When amorphous Si28Ge19Se40S13 is calculated with r2SCAN with HSE06's shift (remark: a learned potential made the glass), the n (λ = 1550 nm) is 2.604. We ran r2SCAN meta-GGA on monoclinic CuGa₅ (space group P2₁/m, no. 11) and found that its resistivity–mean free path product along the worst axis is 16.3 ×10⁻¹⁶ Ω m². When tetragonal Ba₄SnAs₄ (space group P4₂/nmc, no. 137) is calculated with r2SCAN+rVV10, the average partial charge on barium by Bader partitioning is 1.33 e, the average partial charge on tin by Bader partitioning is 0.56 e and the average partial charge on arsenic by Bader partitioning is -1.48 e. When monoclinic P₂Se (space group P2₁/m, no. 11) is calculated with r2SCAN+rVV10, the linear pressure coefficient of Eg is -65.1 meV/GPa, the calculated volumetric deformation potential of the energy gap is 1.61 eV, the calculated logarithmic volume derivative of the minimum direct bandgap is -1.14 eV and the bulk modulus B is 24.7 GPa. We ran r2SCAN meta-GGA on monoclinic RuSbO₄ (space group P2/c, no. 13) and found that its hole effective mass along the b axis is 1.2 mₑ, its effective hole mass mh parallel to [101̄] is 2.4 mₑ and its hole effective mass at 7° from [101] is 9.2 mₑ. We ran r2SCAN+rVV10 on triclinic TlReCl₄ (space group P1̄, no. 2) and found that its average partial charge on thallium by Bader partitioning is 0.76 e, its average partial charge on rhenium by Bader partitioning is 1.38 e and its average partial charge on chlorine by Bader partitioning is -0.53 e. We ran r2SCAN meta-GGA on CuAg8In2 (space group C2/m) and found that its N(EF) is 0.27 per eV per atom. When the neutral V_{Co} defect in tetragonal CoPt₆Ni₅ (space group P4/mmm, no. 123) (48-atom cell) is calculated with SOGGA, the density of states within about 0.4 eV of the Fermi energy is 1.423 states/eV per atom, the near-EF spin polarization is -37.97 % and the highest spin moment of any atom is 1.998 μB.